Computed values

r2SCAN+D3 run on rock-salt barium telluride (space group Fm-3m) finished: unit cell volume = 346.0 Å³, number of formula units Z = 4
r2SCAN+U run on cubic Nb8Co7YSr16O48 (space group Fm-3m) finished: volume of the unit cell (Z = 4) = 3866 Å³, volume per atom = 12.08 Å³
r2SCAN run on rhombohedral nickel stannate (NiSnO3) (space group R-3) finished: cell volume (hexagonal axes, 30 atoms) = 333.8 Å³
PBEsol run on monoclinic MnAl2Mg2S6 (space group C2/m) finished: unit cell volume (22 atoms) = 386.2 Å³
MACE-MPA-0 (machine-learned potential) run on tetragonal Pd8Re (space group I4/mmm) finished: unit cell volume (Z = 2) = 273.9 Å³
PBEsol run on monoclinic SbSn2 (space group P2) finished: unit cell volume (Z = 4) = 327.7 Å³
PBEsol run on rhombohedral AlGa3In3Sb7 (space group R3m) finished: cell volume (hexagonal axes, Z = 3) = 1311 Å³
PBEsol run on MgMnF6 (space group P312) finished: unit-cell volume (8 atoms) = 88.43 Å³
MACE-MPA-0 (machine-learned potential) run on cubic VSi (space group P2_13) finished: volume of the unit cell = 106.1 Å³, number of atoms in the cell = 8
TM run on rhombohedral ZrCaN2 (space group R-3m) finished: unit cell volume (hexagonal axes, 12 atoms) = 159.3 Å³, volume per atom = 13.27 Å³
r2SCAN run on orthorhombic Pt2Co6Si (space group Cmcm) finished: unit cell volume = 430.9 Å³, number of atoms in the cell = 36
MS0 run on monoclinic SnSr3Li4SiN6 (space group Cm) finished: volume of the conventional unit cell (Z = 2) = 398.8 Å³
PBE run on marcasite-type RuTe2 (space group Pnnm) finished: unit cell volume (Z = 2) = 140.6 Å³
optB88-vdW run on CsCl-type SiRu (space group Pm-3m) finished: unit cell volume = 25.63 Å³, number of atoms in the cell = 2
r2SCANh run on orthorhombic sodium monouranate (Na2UO4) (space group Pccn) finished: cell volume = 412.7 Å³, number of formula units Z = 4
PET-OMat-S (machine-learned potential) run on tetragonal InSc4YN6 (space group P4mm) finished: cell volume (12 atoms) = 148.6 Å³